alpha-quartz silica, Mg–vacancy complex (Mg<sub>Si</sub>–V<sub>O</sub>)
functional: HSE06
binding energy (positive if they attract) (Mg_Si(-1) + v_O(+2) → Mg_Si–v_O(+1)): 4.18 eV
binding energy (positive if they attract) (Mg_Si(-1) + v_O(0) → Mg_Si–v_O(-1)): 2.82 eV
binding energy (positive if they attract) (Mg_Si(-2) + v_O(0) → Mg_Si–v_O(-2)): 0.57 eV

hexagonal lanthanum oxide [P-3m1], Al–Zr complex (Al<sub>La</sub>–Zr<sub>La</sub>)
functional: HSE06
remark: the host may rearrange around Al_La–Zr_La(+2)
binding energy (positive if they attract) (Al_La(+1) + Zr_La(+1) → Al_La–Zr_La(+2)): 0.16 eV

B4 zinc oxide, Al–Cl complex (Al<sub>Zn</sub>–Cl<sub>O</sub>)
functional: PBE0
binding energy (positive if they attract) (Al_Zn(+1) + Cl_O(+1) → Al_Zn–Cl_O(+2)): -0.90 eV

zinc-blende GaP [F-43m], O on P's site next to interstitial H
functional: HSE06
binding energy (positive if they attract) (O_P(+1) + H_i(+1) → O_P–H_i(+2)): 0.59 eV
binding energy (positive if they attract) (O_P(+1) + H_i(-1) → O_P–H_i(0)): 1.99 eV

HfSiO<sub>4</sub> (hafnium silicate) [I4<sub>1</sub>/amd], P–vacancy complex (P<sub>Si</sub>–V<sub>Hf</sub>)
functional: HSE06
remark: P_Si–v_Hf can rearrange into a lower defect; v_Hf(-4) may not be converged
binding energy (positive if they attract) (Fermi level at mid-gap): 1.72 eV

4H-silicon carbide [P6<sub>3</sub>mc], S–Si complex (S<sub>C</sub>–Si<sub>C</sub>)
functional: HSE06
binding energy (positive if they attract) (Fermi level at the valence band's top): -0.31 eV
binding energy (positive if they attract) (Fermi level at mid-gap): -0.01 eV
binding energy (positive if they attract) (Fermi level at the conduction band's bottom): -0.02 eV
binding energy (positive if they attract) (between neutral defects): -0.02 eV

monoclinic hafnium oxide, La–S complex (La<sub>Hf</sub>–S<sub>O</sub>)
functional: r2SCAN
remark: the host may rearrange around La_Hf–S_O(+3); a level of La_Hf–S_O may be missing
binding energy (positive if they attract) (La_Hf(-1) + S_O(+4) → La_Hf–S_O(+3)): 1.49 eV

diamond-cubic germanium, N–N complex (N<sub>Ge</sub>–N<sub>Ge</sub>)
functional: r2SCAN
binding energy (positive if they attract) (N_Ge(0) + N_Ge(0) → N_Ge–N_Ge(0)): 1.91 eV